First-principles data

r²SCAN+rVV10 gives monoclinic SeSiTe (space group C2/m) (remark: elastically unstable) a stiffness coefficient c44 of 12.5 GPa, a stiffness coefficient c55 of 11.4 GPa, a stiffness coefficient c66 of -1.5 GPa, a stiffness coefficient c15 of -3.1 GPa, a stiffness coefficient c25 of 4.9 GPa and a stiffness coefficient c35 of -2.7 GPa. r2SCAN predicts that tetragonal In4NbTi5 (space group P4/mmm) (remark: elastically unstable) has a stiffness coefficient c11 of 98.4 GPa, a stiffness coefficient c12 of 123 GPa, a stiffness coefficient c13 of 74.9 GPa, a stiffness coefficient c33 of 139 GPa, a stiffness coefficient c44 of 72.7 GPa and a stiffness coefficient c66 of 85.2 GPa. r2SCAN predicts that monoclinic BeF4Sr (space group P21/c) has a stiffness coefficient c46 of 7.9 GPa. r2SCAN predicts that tetragonal PtZn4Zr5 (space group P4/mmm) has a stiffness coefficient c11 of 147 GPa, a stiffness coefficient c12 of 113 GPa, a stiffness coefficient c13 of 111 GPa, a stiffness coefficient c33 of 148 GPa, a stiffness coefficient c44 of 57.8 GPa and a stiffness coefficient c66 of 58.6 GPa. r²SCAN+rVV10 gives tetragonal BBa2Cl17Zr6 (space group I4/m) a stiffness coefficient c16 of 0.5 GPa. r²SCAN+rVV10 predicts that triclinic C10H12O4 (space group P-1) has a stiffness coefficient c24 of 0.9 GPa, a stiffness coefficient c25 of 4.7 GPa, a stiffness coefficient c26 of -0.4 GPa, a stiffness coefficient c34 of 0.1 GPa, a stiffness coefficient c35 of -14.0 GPa and a stiffness coefficient c36 of 0.7 GPa. r²SCAN+U gives CaYMn2O6 (space group Pmn21) a stiffness coefficient c11 of 277 GPa, a stiffness coefficient c12 of 147 GPa, a stiffness coefficient c13 of 152 GPa, a stiffness coefficient c22 of 273 GPa, a stiffness coefficient c23 of 126 GPa and a stiffness coefficient c33 of 289 GPa. r2SCAN gives orthorhombic AlB14Li (space group Imma) a stiffness coefficient c44 of 150 GPa, a stiffness coefficient c55 of 256 GPa and a stiffness coefficient c66 of 180 GPa. r2SCAN predicts that Zn4Ga7Al (space group P-3m1) has a stiffness coefficient c11 of 82.1 GPa, a stiffness coefficient c12 of 55.5 GPa, a stiffness coefficient c13 of 47.0 GPa, a stiffness coefficient c33 of 175 GPa, a stiffness coefficient c44 of 28.6 GPa and a stiffness coefficient c14 of -1.6 GPa. r2SCAN gives BaSr2Mg2 (space group P4/mbm) a stiffness coefficient c11 of 25.8 GPa, a stiffness coefficient c12 of 8.3 GPa, a stiffness coefficient c13 of 14.4 GPa, a stiffness coefficient c33 of 18.2 GPa, a stiffness coefficient c44 of 13.4 GPa and a stiffness coefficient c66 of 8.5 GPa. r2SCAN gives ZrNi2Si2 (space group P4/nmm) a stiffness coefficient c11 of 294 GPa, a stiffness coefficient c12 of 96.1 GPa, a stiffness coefficient c13 of 166 GPa, a stiffness coefficient c33 of 246 GPa, a stiffness coefficient c44 of 99.0 GPa and a stiffness coefficient c66 of 79.7 GPa. r2SCAN gives tetragonal In3Ti2 (space group P4/m) a stiffness coefficient c11 of 149 GPa, a stiffness coefficient c12 of 55.0 GPa, a stiffness coefficient c13 of 59.8 GPa, a stiffness coefficient c33 of 140 GPa, a stiffness coefficient c44 of 67.2 GPa and a stiffness coefficient c66 of 48.6 GPa. r2SCAN predicts that Ag4Zn3Al (space group P4/mmm) has a stiffness coefficient c11 of 135 GPa, a stiffness coefficient c12 of 89.1 GPa, a stiffness coefficient c13 of 107 GPa, a stiffness coefficient c33 of 102 GPa, a stiffness coefficient c44 of 65.7 GPa and a stiffness coefficient c66 of 54.6 GPa. r2SCAN gives hexagonal ordered Hf0.75Zr0.25N (space group P63/mmc) a stiffness coefficient c11 of 499 GPa, a stiffness coefficient c12 of 152 GPa, a stiffness coefficient c13 of 169 GPa, a stiffness coefficient c33 of 471 GPa and a stiffness coefficient c44 of 185 GPa. r2SCAN predicts that monoclinic Se3Ti8 (space group C2/m) has a stiffness coefficient c46 of 1.5 GPa. r²SCAN+rVV10 predicts that monoclinic Bi2La6SbSe3 (space group C2/m) has a stiffness coefficient c44 of 67.4 GPa, a stiffness coefficient c55 of 27.1 GPa, a stiffness coefficient c66 of 24.5 GPa, a stiffness coefficient c15 of 20.2 GPa, a stiffness coefficient c25 of -10.8 GPa and a stiffness coefficient c35 of -8.1 GPa. r2SCAN predicts that orthorhombic Ca2CuGaNi (space group Imm2) has a stiffness coefficient c11 of 116 GPa, a stiffness coefficient c12 of 34.2 GPa, a stiffness coefficient c13 of 56.0 GPa, a stiffness coefficient c22 of 85.1 GPa, a stiffness coefficient c23 of 28.4 GPa and a stiffness coefficient c33 of 94.4 GPa. r2SCAN gives tetragonal CuInS4Si (space group I-4) a stiffness coefficient c11 of 68.9 GPa, a stiffness coefficient c12 of 27.0 GPa, a stiffness coefficient c13 of 42.2 GPa, a stiffness coefficient c33 of 68.0 GPa, a stiffness coefficient c44 of 36.6 GPa and a stiffness coefficient c66 of 26.2 GPa. r2SCAN gives tetragonal B2SV5 (space group I4/mcm) a stiffness coefficient c11 of 531 GPa, a stiffness coefficient c12 of 112 GPa, a stiffness coefficient c13 of 130 GPa, a stiffness coefficient c33 of 454 GPa, a stiffness coefficient c44 of 199 GPa and a stiffness coefficient c66 of 177 GPa. r²SCAN+rVV10 gives triclinic C32H30Ag2N4O8 (space group P-1) a stiffness coefficient c45 of 1.7 GPa, a stiffness coefficient c46 of 0.6 GPa and a stiffness coefficient c56 of -1.6 GPa. r²SCAN+rVV10 gives LaAuS2 (space group Pc) a stiffness coefficient c46 of 0.6 GPa. r2SCAN gives hexagonal CuP2PtSr2 (space group P-6m2) a stiffness coefficient c11 of 173 GPa, a stiffness coefficient c12 of 76.4 GPa, a stiffness coefficient c13 of 37.8 GPa, a stiffness coefficient c33 of 119 GPa and a stiffness coefficient c44 of 38.7 GPa. r²SCAN+rVV10 predicts that monoclinic Br2F10Ge (space group P21/c) has a stiffness coefficient c46 of 0.4 GPa. r2SCAN predicts that orthorhombic Ni3P (space group Pnma) has a stiffness coefficient c11 of 281 GPa, a stiffness coefficient c12 of 173 GPa, a stiffness coefficient c13 of 195 GPa, a stiffness coefficient c22 of 344 GPa, a stiffness coefficient c23 of 157 GPa and a stiffness coefficient c33 of 269 GPa. r²SCAN+rVV10 gives monoclinic AsAuTe4 (space group C2/m) a stiffness coefficient c55 of 13.6 GPa and a stiffness coefficient c66 of 41.4 GPa. r²SCAN+U predicts that alluaudite Fe2MnNaO12P3 has a stiffness coefficient c11 of 137 GPa, a stiffness coefficient c12 of 59.6 GPa, a stiffness coefficient c13 of 71.1 GPa, a stiffness coefficient c22 of 182 GPa, a stiffness coefficient c23 of 84.3 GPa and a stiffness coefficient c33 of 237 GPa. r²SCAN+U gives triclinic Ca2Fe3O8 (space group P-1) a stiffness coefficient c44 of 30.3 GPa, a stiffness coefficient c55 of 51.9 GPa, a stiffness coefficient c66 of 68.4 GPa, a stiffness coefficient c14 of 4.0 GPa, a stiffness coefficient c15 of -14.7 GPa and a stiffness coefficient c16 of 5.4 GPa. r2SCAN predicts that tetragonal FeNi6Pd (space group P4/mmm) has a stiffness coefficient c11 of 285 GPa, a stiffness coefficient c12 of 175 GPa, a stiffness coefficient c13 of 167 GPa, a stiffness coefficient c33 of 293 GPa, a stiffness coefficient c44 of 127 GPa and a stiffness coefficient c66 of 139 GPa. r2SCAN predicts that orthorhombic FeNbTa (space group Ima2) has a stiffness coefficient c11 of 316 GPa, a stiffness coefficient c12 of 149 GPa, a stiffness coefficient c13 of 148 GPa, a stiffness coefficient c22 of 267 GPa, a stiffness coefficient c23 of 152 GPa and a stiffness coefficient c33 of 268 GPa. r²SCAN+rVV10 predicts that triclinic C14H10ClN3S (space group P-1) has a stiffness coefficient c24 of -0.2 GPa, a stiffness coefficient c25 of 1.8 GPa, a stiffness coefficient c26 of -3.3 GPa, a stiffness coefficient c34 of 2.0 GPa, a stiffness coefficient c35 of -2.0 GPa and a stiffness coefficient c36 of -0.1 GPa. r²SCAN+rVV10 predicts that monoclinic AsNiTe4 (space group P2/m) has a stiffness coefficient c44 of 15.2 GPa, a stiffness coefficient c55 of 11.4 GPa, a stiffness coefficient c66 of 11.0 GPa, a stiffness coefficient c15 of -5.2 GPa, a stiffness coefficient c25 of -3.5 GPa and a stiffness coefficient c35 of -8.8 GPa. r2SCAN predicts that orthorhombic ClLuO3Se (space group Pnma) has a stiffness coefficient c44 of 24.6 GPa, a stiffness coefficient c55 of 42.7 GPa and a stiffness coefficient c66 of 7.6 GPa.